LaPtNiAl (R3m); vdW-DF-cx; volume of the conventional unit cell (hexagonal axes): 233.3 Å³; number of atoms in the cell: 12
TiZr2TaSe8 (P2/m); r²SCAN+D3(BJ); volume of the conventional unit cell (12 atoms): 284.3 Å³
LaRu₂P₂ (I4/mmm); PBE; volume of the conventional unit cell: 177.9 Å³; number of atoms in the cell: 10; volume per atom: 17.79 Å³
Sc₃Rh₄In (Im3̄m); r2SCAN; volume of the conventional unit cell (16 atoms): 261.8 Å³